Computed values

When VMn2Zn (space group P4/mmm) is calculated with r2SCAN, the local magnetic moment on V is -2.25 Bohr magnetons, the local magnetic moment on Mn is 3.29 Bohr magnetons and the local magnetic moment on Zn is -0.07 Bohr magnetons.
When Pd9Pt2Au (space group P4/mmm) is calculated with r2SCAN, the local magnetic moment on Pt is 0.34 Bohr magnetons.
We ran r2SCAN on Pd7Pt2 (space group P-31m) and found that its local magnetic moment on Pt is 0.45 Bohr magnetons.
When ZrTi2Fe (space group P4/mmm) is calculated with r2SCAN, the local magnetic moment on Zr is 0.04 Bohr magnetons, the local magnetic moment on Ti is -0.55 Bohr magnetons and the local magnetic moment on Fe is 1.64 Bohr magnetons.